Simulation summary

Within DFT (r2SCAN), Tl2F5 in C2/c is found to have a 6s orbital population per Tl atom (occupied states) of 0.9, a centroid of the occupied Tl 6s PDOS (EF = 0) of -5.97 eV, a 6p orbital population per Tl atom (occupied states) of 0.6, a centroid of the occupied Tl 6p PDOS (EF = 0) of -5.74 eV, a 2p orbital population per F atom (occupied states) of 5.5 and a centroid of the occupied F 2p PDOS (EF = 0) of -5.01 eV. Cu3Ag2Au3 in Immm was studied in DFT (r2SCAN), where its 3d orbital population per Cu atom (occupied states) equals 9.8, its centroid of the occupied Cu 3d PDOS (EF = 0) equals -2.45 eV, its 4d orbital population per Ag atom (occupied states) equals 9.9, its centroid of the occupied Ag 4d PDOS (EF = 0) equals -4.86 eV, its 5d orbital population per Au atom (occupied states) equals 9.8 and its centroid of the occupied Au 5d PDOS (EF = 0) equals -4.71 eV. MnH2I2 in C2/m was studied in r2SCAN+U+rVV10, where its 3d orbital population per Mn atom (occupied states) equals 5.2, its mean energy of the filled manganese 3d states measured from the valence band edge equals -3.93 eV, its 1s orbital population per H atom (occupied states) equals 1.0, its mean energy of the filled hydrogen 1s states measured from the valence band edge equals -4.85 eV, its 5p orbital population per I atom (occupied states) equals 5.5 and its mean energy of the filled iodine 5p states measured from the valence band edge equals -1.99 eV. Within r2SCAN+rVV10, C14H23NO2 in P-1 is found to have a 2p orbital population per N atom (occupied states) of 4.0 and a mean energy of the filled nitrogen 2p states measured from the valence band edge of -6.72 eV. PtRh4Y5 in P4/mmm was studied in DFT (r2SCAN), where its 4d orbital population per Y atom (occupied states) equals 2.0, its centroid of the occupied Y 4d PDOS (EF = 0) equals -2.66 eV, its 4d orbital population per Rh atom (occupied states) equals 8.4, its centroid of the occupied Rh 4d PDOS (EF = 0) equals -2.47 eV, its 5d orbital population per Pt atom (occupied states) equals 9.0 and its centroid of the occupied Pt 5d PDOS (EF = 0) equals -3.69 eV. Within DFT (r2SCAN), Pt4PdSr2Ge3 in P-4m2 is found to have a 4d orbital population per Pd atom (occupied states) of 9.4, a centroid of the occupied Pd 4d PDOS (EF = 0) of -2.64 eV, a 5d orbital population per Pt atom (occupied states) of 9.1, a centroid of the occupied Pt 5d PDOS (EF = 0) of -3.57 eV, a 4s orbital population per Ge atom (occupied states) of 1.6 and a centroid of the occupied Ge 4s PDOS (EF = 0) of -9.09 eV. Within r2SCAN+U, NpTl2F6 in Cmcm is found to have a 5f orbital population per Np atom (occupied states) of 3.6, a mean energy of the filled neptunium 5f states measured from the valence band edge of -0.94 eV, a 2p orbital population per F atom (occupied states) of 5.5 and a mean energy of the filled fluorine 2p states measured from the valence band edge of -3.52 eV. Within DFT (r2SCAN), Al12Cu5La2 in R-3m is found to have a 3p orbital population per Al atom (occupied states) of 2.3 and a centroid of the occupied Al 3p PDOS (EF = 0) of -4.09 eV.